DFT results

## Zn8Y3 in Immm
DFT-r2SCAN results
real part of the dielectric function at 633 nm: -8.2
ε_2 at 633 nm: 8.2

## Pt2Ni5Fe in I4/mmm
DFT-r2SCAN results
real part of the dielectric function at 633 nm: -17
ε_2 at 633 nm: 28